Q: What does PBEsol give for MgHf4N5 (I4/m, No. 87) (wavelength: 633, thickness: 10)?
A: The redness a* is -7, the yellowness b* is 47, the chroma C* is 47, the share of sunlight that a flat surface absorbs is 33 %, the transmittance of daylight through a film 10 nm thick is 66 % and the width of the hyperbolic range of photon energy is 0.00 eV.